Computed values

| compound | space group | system | theory | remark | result |
|---|---|---|---|---|---|
| GaS3Te4Y8 | R-3m | - | r²SCAN+rVV10 | - | electric field gradient (EFG) V_zz at gallium nuclei -0.12 ×10²¹ V/m²; EFG asymmetry (Ga) 0.00; unsigned quadrupole coupling constant (QCC) of Ga 0.479 MHz; position of the highest-frequency peak in the gallium NQR spectrum 0.239 MHz; electric field gradient (EFG) V_zz at sulfur nuclei 0.92 ×10²¹ V/m²; EFG asymmetry (S) 0.67 |
| an amorphous solid of 25.0% Ag, 25.0% Sb, 50.0% Te by atoms | - | - | r²SCAN+rVV10 | a learned potential made the glass | harmonic heat capacity at 100 K 0.176 J g⁻¹ K⁻¹; harmonic heat capacity at 150 K 0.191 J g⁻¹ K⁻¹; harmonic heat capacity at 200 K 0.197 J g⁻¹ K⁻¹; harmonic heat capacity at 250 K 0.200 J g⁻¹ K⁻¹; harmonic heat capacity at 300 K 0.202 J g⁻¹ K⁻¹; harmonic heat capacity at 400 K 0.203 J g⁻¹ K⁻¹ |
| Hf2PdW | P4/mmm | +4.5% uniaxial strain along [110], other dimensions held | BEEF-vdW | - | computed band gap 0.00 eV |
| CuEu2H4O12S2 | P21/c | - | r2SCAN | - | second-order elastic constant C44 31.3 GPa; second-order elastic constant C55 22.5 GPa; second-order elastic constant C66 26.3 GPa; second-order elastic constant C15 8.5 GPa; second-order elastic constant C25 1.6 GPa; second-order elastic constant C35 -5.4 GPa |